Computed values

Within LAK, BeAg2SiTe2Se2 (C2) is found to have a volume of the unit cell (Z = 2) of 425.5 Å³ and a volume per atom of 26.59 Å³.